Calculated properties

Sc2GeTe4 (C2/m) was studied in DFT (r2SCAN), where its valence band edge slope dE_v/dT at 300 K with fixed lattice parameters equals 0.06 meV/K, its zero-point shift ΔE_VBM without lattice expansion equals 21 meV and its electron–phonon renormalisation of the valence band maximum at 300 K with fixed lattice parameters equals 33 meV.